First-principles data

[r2SCAN] GaZn₂Rh₅Y₂ (P4/mbm): convex hull distance ΔE_hull = 69 meV/atom, atomisation energy per atom = 4.79 eV atom⁻¹, density of states at the Fermi level = 0.53 per eV per atom, γ_band = 12.5 mJ/(mol K²), density ρ = 9.14 g/cc
[PBEsol+DMFT] VMn2Zn (P4/mmm): Sommerfeld parameter γ = 56.28 mJ/(mol K²)
[r2SCAN] AlInTi₆ (P-6m2): convex hull distance ΔE_hull = 16 meV/atom, atomisation energy per atom = 4.49 eV atom⁻¹, density of states at the Fermi level = 0.42 per eV per atom, γ_band = 8.00 mJ/(mol K²), density ρ = 5.12 g/cc
[PET-MAD, harmonic, at constant volume, on a structure that the potential relaxed and DFT didn't] IrSnTeSe₆ (P-31c): harmonic phonon heat capacity at 298 K calculated with a machine-learned potential = 216.0 J/(mol K)
[r2SCAN+rVV10] La₄Ba₃Te₈ (C2/m): convex hull distance ΔE_hull = 79 meV/atom, atomisation energy per atom = 4.80 eV atom⁻¹, density of states at the Fermi level = 0.36 per eV per atom, γ_band = 12.8 mJ/(mol K²), density ρ = 5.54 g/cc, formation energy per atom including spin-orbit coupling = -1.884 eV atom⁻¹
[r2SCAN+DMFT at 600 K with a fixed double counting] CuTi₂Si₄ (Cmcm): DMFT magnetic-ion character of the band-edge states (lesser of the two edge values, 0 if there is no gap or a broad band defines it) = 0.00 %, electronic heat capacity coefficient by DMFT = 4.97 mJ/(mol K²)
[r2SCAN+rVV10] BaAs (P-62m): lattice vibrational entropy at 50 K = 15.4 J/(mol K), lattice vibrational entropy at 100 K = 39.0 J/(mol K), lattice vibrational entropy at 200 K = 70.0 J/(mol K), lattice vibrational entropy at 298 K = 89.0 J/(mol K), lattice vibrational entropy at 600 K = 123.4 J/(mol K), lattice vibrational entropy at 1000 K = 148.8 J/(mol K)
[r2SCAN] Sr4PtAg3 (Pmm2): convex hull distance ΔE_hull = 9 meV/atom, atomisation energy per atom = 3.13 eV atom⁻¹, density of states at the Fermi level = 0.49 per eV per atom, γ_band = 9.36 mJ/(mol K²), density ρ = 5.99 g/cc, formation energy per atom including spin-orbit coupling = -0.430 eV atom⁻¹